{"formula": "Ag2MgTe2", "sg": "P-3m1, No. 164", "xc": "HSE06 with spin-orbit coupling where it matters, averaged at 300 K, over all directions", "average hole effective mass (HSE06) [m_0]": 0.75}